crystal  space group  method  result
SnGeO3  P-31c  r2SCAN  unit cell volume (20 atoms) 308.8 Å³
CsCl-type AlRh  -  LDA  unit cell volume 25.77 Å³; number of atoms in the cell 2
ZrTiSi2  Pmn21  PET-MAD-S 1.6 (machine-learned potential)  unit cell volume (8 atoms) 130.1 Å³
SrBiO3  R3  r2SCAN+D3(BJ)-ATM  unit cell volume (hexagonal axes, Z = 6) 480.9 Å³; volume per atom 16.03 Å³